Calculated properties

At the r²SCAN+rVV10 level, La4BiSb2N2 in C2/m, #12 shows a N_2p(EF) of N in states/(eV·N atom) of 0.020.
At the r2SCAN meta-GGA level, Fe3Ni6Rh in P21/m, #11 shows a N_3d(EF) of Fe in states/(eV·Fe atom) of 0.65, a N_3d(EF) of Ni in states/(eV·Ni atom) of 0.53 and a N_4d(EF) of Rh in states/(eV·Rh atom) of 0.65.
According to r2SCAN meta-GGA, Sr3Ag3Ga in C2/m, #12 has a N_4d(EF) of Sr in states/(eV·Sr atom) of 0.68, a N_4d(EF) of Ag in states/(eV·Ag atom) of 0.042, a N_4s(EF) of Ga in states/(eV·Ga atom) of 0.041 and a N_4p(EF) of Ga in states/(eV·Ga atom) of 1.15.
At the r2SCAN meta-GGA level, Mg6Pt2Au in Immm shows a N_5d(EF) of Pt in states/(eV·Pt atom) of 0.10 and a N_5d(EF) of Au in states/(eV·Au atom) of 0.029.
According to r2SCAN meta-GGA, BaPt4Sn4 in P42/n has a N_5d(EF) of Ba in states/(eV·Ba atom) of 0.42, a N_5d(EF) of Pt in states/(eV·Pt atom) of 0.19, a N_5s(EF) of Sn in states/(eV·Sn atom) of 0.037 and a N_5p(EF) of Sn in states/(eV·Sn atom) of 0.31.
According to r2SCAN meta-GGA, TaMn2Al5 in I4/mmm, #139 has a N_5d(EF) of Ta in states/(eV·Ta atom) of 0.93, a N_3d(EF) of Mn in states/(eV·Mn atom) of 0.84 and a N_3p(EF) of Al in states/(eV·Al atom) of 0.17.
According to r2SCAN meta-GGA, Ba4Th3PuN8 in R-3m, #166 has a N_5d(EF) of Ba in states/(eV·Ba atom) of 0.013, a N_6d(EF) of Th in states/(eV·Th atom) of 0.005, a N_5f(EF) of Th in states/(eV·Th atom) of 0.002, a N_6d(EF) of Pu in states/(eV·Pu atom) of 0.004, a N_5f(EF) of Pu in states/(eV·Pu atom) of 0.025 and a N_2p(EF) of N in states/(eV·N atom) of 0.007.
At the r2SCAN meta-GGA level, VFe2Ni6 in C2/m shows a N_3d(EF) of V in states/(eV·V atom) of 1.09, a N_3d(EF) of Fe in states/(eV·Fe atom) of 0.51 and a N_3d(EF) of Ni in states/(eV·Ni atom) of 0.62.
At the r2SCAN meta-GGA level, YTiCo2 in P4/mmm, #123 shows a N_4d(EF) of Y in states/(eV·Y atom) of 0.49, a N_3d(EF) of Ti in states/(eV·Ti atom) of 0.40 and a N_3d(EF) of Co in states/(eV·Co atom) of 0.25.
According to r²SCAN+rVV10, C18H12AuS12 in P-1, #2 has a N_5d(EF) of Au in states/(eV·Au atom) of 0.56, a N_2p(EF) of C in states/(eV·C atom) of 0.085, a N_1s(EF) of H in states/(eV·H atom) of 0.004 and a N_3p(EF) of S in states/(eV·S atom) of 0.31.
According to r2SCAN meta-GGA, LaMg7Al5 in Imm2, #44 has a N_5d(EF) of La in states/(eV·La atom) of 0.78, a N_4f(EF) of La in states/(eV·La atom) of 0.17 and a N_3p(EF) of Al in states/(eV·Al atom) of 0.37.
At the r2SCAN meta-GGA level, Ba2ZnSn3 in Fmmm, #69 shows a N_5d(EF) of Ba in states/(eV·Ba atom) of 0.63, a N_3d(EF) of Zn in states/(eV·Zn atom) of 0.010, a N_5s(EF) of Sn in states/(eV·Sn atom) of 0.054 and a N_5p(EF) of Sn in states/(eV·Sn atom) of 0.35.
At the r2SCAN meta-GGA level, MoCrSi4 in C2/m, #12 shows a N_4d(EF) of Mo in states/(eV·Mo atom) of 0.13, a N_3d(EF) of Cr in states/(eV·Cr atom) of 0.18 and a N_3p(EF) of Si in states/(eV·Si atom) of 0.024.
According to r²SCAN+rVV10, Sr2AgAuBi2 in P3m1 has a N_4d(EF) of Sr in states/(eV·Sr atom) of 0.014, a N_4d(EF) of Ag in states/(eV·Ag atom) of 0.006, a N_5d(EF) of Au in states/(eV·Au atom) of 0.014, a N_6s(EF) of Bi in states/(eV·Bi atom) of 0.005 and a N_6p(EF) of Bi in states/(eV·Bi atom) of 0.051.
According to r2SCAN meta-GGA, vanadium metal in Pmma, #51 has a N_3d(EF) of V in states/(eV·V atom) of 1.07.
At the r2SCAN meta-GGA level, Ca3Au2Sn4 in C2/m, #12 shows a N_3d(EF) of Ca in states/(eV·Ca atom) of 0.32, a N_5d(EF) of Au in states/(eV·Au atom) of 0.065, a N_5s(EF) of Sn in states/(eV·Sn atom) of 0.080 and a N_5p(EF) of Sn in states/(eV·Sn atom) of 0.34.